First-principles data

Within r2SCAN+D3(BJ)-ATM, rhombohedral CuBa2O2F in R-3m is found to have a wavenumber of the lowest-lying optical phonon at the Brillouin zone centre (negative if imaginary) of 51.01 1/cm, a ⟨ε_∞⟩ of 3.520, a n_avg (long-wavelength limit, mean over directions) of 1.876 and a birefringence (n_e − n_o) of -0.134.
Interstitial palladium (Pd_{i}) diffusion in gallium(III) antimonide (zinc-blende, charge state 0) was studied in HSE06, where its E_m (3D) equals 0.33 eV.
Within r2SCAN, kappa-AlCo3C in Pm-3m is found to have a V/N of 10.3 Å3/atom.
Within r2SCAN, monoclinic Ni2ZrY in P2_1/m is found to have a nearest-neighbour Zr–Ni distance of 2.57 Å, a shortest Ni–Ni bond length of 2.62 Å and a nearest-neighbour Y–Ni distance of 2.80 Å.
hexagonal ZnO (10-10) covered by cubic HfO2 (111) was studied in r2SCAN+rVV10 with HSE06 band edges, where its valence band discontinuity ΔE_v (positive if higher in HfO2) equals -0.243 eV and its conduction band discontinuity ΔE_c (positive if higher in HfO2) equals 2.67 eV. As measured, the interface of HfO2 with ZnO has a conduction band offset of 2.29 eV (HfO2's edge is the higher).
Within r2SCAN+rVV10, monoclinic PdTaTe2 in P2_1/c is found to have an exfoliation energy per unit area of 24.5 meV/Å², a layer exfoliation energy (ΔE_exf) of 81 meV atom⁻¹, a Fermi-level DOS of the isolated layer of 0.41 per eV per atom, a monolayer WF of 4.47 eV and a vertical distance between the top and bottom atoms of a layer of 4.81 Å.
Within B3LYP, orthorhombic AlLa in Cmcm is found to have a ΔH_f of -0.53 eV/atom.
Within SevenNet-0 (machine-learned potential), Ag2CdVTe4 in I-42m (-1.5% uniaxial strain along [001]) is found to have a wavenumber of the lowest-lying optical phonon at the Brillouin zone centre (negative if imaginary) of 26.65 1/cm.
Within r2SCAN, orthorhombic Ga8Ir3Er3 in Immm is found to have an energy below which phonons contribute half of the electrical resistivity at 77 K of 11 meV.
Within a model fitted to full electron-phonon transport (PBEsol, on bands fitted to HSE06's, with spin-orbit coupling), tetragonal Sn2BeMgP4 in I-4 is found to have a highest direction-averaged hole power factor (PF), modeled by a fit to full matrix elements of 20 μW/(cm K²).
Within r2SCAN, monoclinic Pd6Ca2Ge in C2/m is found to have a V/N of 18.0 Å3/atom.
Within rev-vdW-DF2, a sheet of monoclinic VHf2S2Se4 in Cm (2L) is found to have a DOS within ~0.2 eV of E_F of 0.497 states/eV per atom, a spin polarisation of the electronic states near the Fermi level of 83.95 % and a maximum local spin moment of 1.156 Bohr magnetons.
tetragonal Al5CrLa in P4/mmm was studied in r2SCAN, where its g(E_F) equals 0.41 per eV per atom.
Within r2SCAN with HSE06 band edges, interstitial hydrogen (H_{i}) in hexagonal GaCa6N5 in P6_3/mcm (in the growth regime where the defect forms most readily) (remark: further charges may be stable) is found to have a defect formation energy with E_F halfway between the VBM and CBM of -0.35 eV.
Within HSE06, tungsten on the lanthanum site (W_{La}) in rhombohedral WLa6O12 in R-3 is found to have a (+3/+2) charge transition level above the VBM of 3.20 eV, a (+3/+2) charge transition level below the CBM of 1.36 eV, a (+2/+1) charge transition level above the VBM of 3.57 eV, a (+2/+1) charge transition level below the CBM of 1.00 eV, a (+1/0) charge transition level above the VBM of 3.62 eV and a (+1/0) charge transition level below the CBM of 0.95 eV.
The (210) face of cubic UMnBa2O6 in Fm-3m (O (out of MnUO4) termination above Ba2O (out of Ba2O2) and MnUO4, from the bulk band edges) was studied in r2SCAN+U, where its surface ionization potential (IP) equals 3.67 eV.
AgInSiSe4 in I-4 was studied in r2SCAN, where its wavenumber of the lowest-lying optical phonon at the Brillouin zone centre (negative if imaginary) equals 45.38 1/cm, its lattice thermal conductivity at 300 K, averaged over x, y and z equals 1.988 W/m-K, its lattice thermal conductivity perpendicular to the c axis at 300 K equals 2.022 W/m-K, its c-axis κ_lat at 300 K equals 1.922 W/m-K and its κ_l,avg (300 K, no isotope scattering) equals 2.006 W/m-K.
high-pressure caesium pentaborate was studied in r2SCAN, where its band-gap shift per unit pressure equals 210 meV/GPa, its computed derivative of the band gap with respect to ln V equals -7.14 eV, its computed derivative of the smallest direct gap with respect to ln V equals -7.20 eV and its modulus of hydrostatic compression equals 34.0 GPa.
Within r2SCAN+rVV10, orthorhombic C8H24Cl4N2Pb in Cmc2_1 is found to have an averaged N self-IFC of 970 N/m, an averaged H self-IFC of 232 N/m, an averaged Pb self-IFC of 74 N/m, an averaged C self-IFC of 818 N/m and an averaged Cl self-IFC of 38 N/m.
monoclinic In2TlLi3O6 in C2/m was studied in r2SCAN, where its hull distance equals 31 meV atom⁻¹, its cohesive energy (E_coh) equals 4.08 eV/atom, its D_calc equals 6.78 g/cc and its SOC-corrected formation energy equals -1.687 eV/atom.
monoclinic CsV3[BP2O8(OH)2]2·2H2O in C2/m was studied in HSE06, where its computed direct gap E_g^dir equals 2.97 eV.
The 99Ru Mössbauer spectrum of monoclinic Ga2Ru3Hf2 in C2/m was studied in r2SCAN, where its average Mössbauer isomer shift (IS) referenced to ruthenium metal equals -0.32 mm/s.
Within r2SCAN+rVV10, tetragonal Ti3Ge (110) on monoclinic ScNbO4 (010) (remark: this method failed a lab check: work of separation) is found to have an interfacial work of separation of 2.14 J m-2.
Within r2SCAN, trigonal Hf4Mg2CN in P-3m1 is found to have a g(E_F) of 0.45 per eV per atom.
monoclinic ordered K1.5Na0.5HfS3 in C2/m was studied in r2SCAN, where its magnitude of e²qQ/h at the Hf site equals 51.1 MHz and its highest nuclear quadrupole resonance frequency of hafnium equals 10.9 MHz.
rhombohedral Ni2AgAsO6 in R3 was studied in r2SCAN+U, where its Pugh ratio (K/G) equals 2.41, its speed of sound (longitudinal) equals 6.63 km/s, its transverse elastic wave velocity v_t equals 3.43 km/s, its mean sound velocity v_m equals 3.83 km/s, its Debye temp. equals 524 K and its amorphous limit of the lattice thermal conductivity equals 1.6 W/m-K.
Within BEEF-vdW, the (100) face of tetragonal PdNb2 in I4/mcm (6.3 Å thick layer) is found to have a DOS within ~0.2 eV of E_F of 1.218 states/eV per atom.
rhombohedral W2HfBa4O12 in R-3m (temperature: 300) was studied in Boltzmann equation in PET-MAD, on a structure that the potential relaxed and DFT didn't, where its mean phonon thermal conductivity κ_ph at 300 K from the Peierls-Boltzmann equation with a learned interatomic potential equals 3.45 W/m-K, its MLIP-BTE lattice thermal conductivity κ_L in the best-conducting direction at 300 K equals 3.94 W/m-K, its lattice thermal conductivity along the least conductive direction at 300 K (BTE, machine-learned potential) equals 2.46 W/m-K, its ratio of largest to smallest principal lattice thermal conductivity at 300 K from the phonon Boltzmann equation with a machine-learnt potential equals 1.60, its isotopically pure mean κ_L at 300 K (MLIP, BTE) equals 3.46 W/m-K and its mean ratio of phonon linewidth to phonon frequency at 300 K from the Boltzmann equation with MLIP force constants equals 2.00 %.
trigonal Mn2Ac3LiO9 in P-3m1 was studied in r2SCAN with spin–orbit coupling, where its MCA constant equals -0.070 MJ/m³ and its magnetic anisotropy ΔE equals -0.039 meV per magnetic atom.
monoclinic SnTiF8 in P2_1 was studied in r2SCAN+U+rVV10, where its V/N equals 15.1 Å3/atom.
Within PBEsol, the (11-20) face of rhombohedral MoZnF6 in R-3 (10.4 Å thick layer) is found to have a vacuum work function of 5.58 eV.
Holes in monoclinic Tl4GeS4 in Cc was studied in r2SCAN with spin–orbit coupling, where its thermopower at 300 K for a doping level of 1e+18 cm⁻³ equals 670 μV K⁻¹, its thermopower at 300 K for a doping level of 1e+19 cm⁻³ equals 472 μV K⁻¹, its thermopower at 300 K for a doping level of 1e+20 cm⁻³ equals 274 μV K⁻¹ and its thermopower at 300 K for a doping level of 1e+21 cm⁻³ equals 77 μV K⁻¹.